Simulation summary

r2SCAN meta-GGA predicts that CoV7 (I4/mmm, no. 139) has a g(EF) of 0.91 per eV per atom. r2SCAN meta-GGA gives MnCo3H4 (Pm-3m) a g(EF) of 0.24 per eV per atom. r2SCAN meta-GGA predicts that GaGe3Ni4Sc2 (P-4m2, no. 115) has a g(EF) of 0.55 per eV per atom. r2SCAN meta-GGA predicts that Y10RhAl3 (P63/mmc) has a g(EF) of 0.89 per eV per atom. r2SCAN+rVV10 predicts that Pa6P2Te3S (C2/m) has a g(EF) of 1.61 per eV per atom. r2SCAN meta-GGA predicts that GaPdSc2 (Fm-3m, no. 225) has a g(EF) of 0.61 per eV per atom. r2SCAN meta-GGA gives Y3Fe2Si4 (C2/m) a g(EF) of 0.38 per eV per atom. r2SCAN meta-GGA gives CoMgSn (Pnma, no. 62) a g(EF) of 0.28 per eV per atom. r2SCAN meta-GGA predicts that InNiSn3 (C2/m, no. 12) has a g(EF) of 0.32 per eV per atom. r2SCAN meta-GGA predicts that InIrTi (C2/m, no. 12) has a g(EF) of 0.58 per eV per atom. r2SCAN meta-GGA predicts that Ti3Cu2 (I4/mmm) has a g(EF) of 1.11 per eV per atom. r2SCAN meta-GGA gives La2Fe3B5 (C2) a g(EF) of 0.39 per eV per atom. r2SCAN meta-GGA gives Ga2Ta3 (P4/mbm, no. 127) a g(EF) of 0.29 per eV per atom. r2SCAN meta-GGA gives HfNiSi2Zr (C2/m, no. 12) a g(EF) of 0.60 per eV per atom. r2SCAN meta-GGA gives Mn2TaAl (P4/mmm) a g(EF) of 0.59 per eV per atom. r2SCAN+rVV10 predicts that As2Ba3P2Zn2 (C2/m, no. 12) has a g(EF) of 0.095 per eV per atom. r2SCAN meta-GGA predicts that B2WZr (Amm2, no. 38) has a g(EF) of 0.18 per eV per atom. r2SCAN meta-GGA gives Pt8GaAl2 (Immm) a g(EF) of 0.42 per eV per atom. r2SCAN meta-GGA predicts that SrRh6SbAs3 (P-6m2) has a g(EF) of 0.52 per eV per atom. r2SCAN meta-GGA predicts that InLa3Ru (P6_3/mmc, no. 194) has a g(EF) of 0.49 per eV per atom. r2SCAN+U+rVV10 predicts that CuI6Ru (C2/m, no. 12) has a g(EF) of 0.73 per eV per atom. r2SCAN meta-GGA gives Sc3In2Al (P4/mmm) a g(EF) of 0.53 per eV per atom. r2SCAN meta-GGA predicts that LaMgRu (Cmce, no. 64) has a g(EF) of 0.67 per eV per atom. r2SCAN meta-GGA predicts that PuMo2Si2C (P4/mmm) has a g(EF) of 0.33 per eV per atom. r2SCAN meta-GGA gives PuRhHg (Cmcm) a g(EF) of 1.22 per eV per atom. r2SCAN meta-GGA gives Cu4Ga4Zr3 (Immm, no. 71) a g(EF) of 0.31 per eV per atom. r2SCAN meta-GGA predicts that Cl2Cu4La5O4P4 (I4/mmm, no. 139) has a g(EF) of 0.22 per eV per atom. r2SCAN meta-GGA gives YMgPd2 (P4/mmm) a g(EF) of 0.34 per eV per atom. r2SCAN meta-GGA gives Yb3PbO (Pm-3m) a g(EF) of 0.29 per eV per atom. r2SCAN meta-GGA gives ordered BaPt2Ga1.5Al0.5 (P-4m2, no. 115) a g(EF) of 0.49 per eV per atom. r2SCAN meta-GGA gives EuPdSi3 (I4mm, no. 107) a g(EF) of 0.45 per eV per atom. r2SCAN+rVV10 gives Sr2IrC (Immm) a g(EF) of 0.52 per eV per atom.